With r2SCAN, we obtain for CaTi6C3O6 (P-31m) a unit cell volume of 187.4 Å³ and a number of atoms in the cell of 16.